Simulation summary

[r2SCAN+rVV10] Si2CN4(100) grown on InGaAs2(100) [zincblende (110)]: interfacial work of separation = 0.871 J m-2, shortest interatomic distance across the interface = 1.87 Å, dipole-induced potential shift at the interface = 0.992 eV
[r2SCAN+rVV10] WSe2(0001) grown on AlInP2(112) [zincblende (110)]: interfacial work of separation = 0.270 J m-2, shortest interatomic distance across the interface = 3.39 Å, dipole-induced potential shift at the interface = -0.115 eV
[r2SCAN+rVV10] Sb2Se3(100) grown on ZnSnAs2(110): interfacial work of separation = 0.50 J m-2, shortest interatomic distance across the interface = 2.42 Å, dipole-induced potential shift at the interface = -0.31 eV
[r2SCAN+rVV10] Ba2TiSi2O8(100) grown on ε-GaSe(0001): interfacial work of separation = 0.26 J m-2, shortest interatomic distance across the interface = 2.98 Å, dipole-induced potential shift at the interface = -0.38 eV
[r2SCAN+rVV10] SrV2O6(100) grown on cubic ZrO2(111): interfacial work of separation = 0.314 J m-2, shortest interatomic distance across the interface = 2.28 Å, dipole-induced potential shift at the interface = -0.685 eV
[r2SCAN+rVV10] Ag(111) on a PbO(001) (litharge type) substrate (remark: this method failed a lab check: a work of adhesion's change between two substrates): interfacial work of separation = 0.580 J m-2, adhesion work (no more than twice the surface energy of the metal) = 0.581 J m-2, contact angle = 122 degrees
[r2SCAN+rVV10] TiSi2(001) [Fddd] grown on GaGeTe(0001) (remark: this method failed a lab check: work of separation): interfacial work of separation = 0.518 J m-2
[r2SCAN+rVV10] SrH2(011) grown on CuGaSe2(101): interfacial work of separation = 1.17 J m-2, shortest interatomic distance across the interface = 1.60 Å, dipole-induced potential shift at the interface = -1.47 eV
[r2SCAN+rVV10] Pm-3m KMgF3(110) on I-42d CuGaSe2(101), fit 2: interfacial work of separation = 0.618 J m-2, shortest interatomic distance across the interface = 1.96 Å, dipole-induced potential shift at the interface = -0.941 eV
[r2SCAN+rVV10] Pd(001) on Al-ended Ti2AlN(0001) (211 MAX structure) (remark: this method failed its lab check): interfacial work of separation = 5.16 J m-2, adhesion work (no more than twice the surface energy of the metal) = 4.20 J m-2, contact angle = 0 degrees
[r2SCAN+rVV10] Pm-3m Pd3Sn(100) on P-43m Cu3NbS4(100) (remark: this method failed a lab check: work of separation): interfacial work of separation = 1.58 J m-2
[r2SCAN+rVV10] Pm-3m NiAl(111) on Fm-3m Ir(111): interfacial work of separation = 4.20 J m-2, shortest interatomic distance across the interface = 2.35 Å, contact potential difference (CPD) = -1.36 eV
[r2SCAN+rVV10] Se(10-10) grown on BaO2(001): interfacial work of separation = 0.32 J m-2, shortest interatomic distance across the interface = 2.74 Å, dipole-induced potential shift at the interface = 0.42 eV
[r2SCAN+rVV10] K(110) on a LaScO3(100) (orthorhombic perovskite type) substrate (remark: this method failed a lab check: a work of adhesion's change between two substrates): interfacial work of separation = 0.480 J m-2, adhesion work (no more than twice the surface energy of the metal) = 0.265 J m-2, contact angle = 0 degrees
[r2SCAN+rVV10] ThOS(001) grown on cubic PbTiO3(100): interfacial work of separation = 0.82 J m-2, shortest interatomic distance across the interface = 2.64 Å, dipole-induced potential shift at the interface = -0.62 eV
[r2SCAN+rVV10] HfO2(010) [Pbca] grown on rhombohedral Ga2O3(01-12): interfacial work of separation = 3.10 J m-2, shortest interatomic distance across the interface = 1.82 Å, dipole-induced potential shift at the interface = 0.91 eV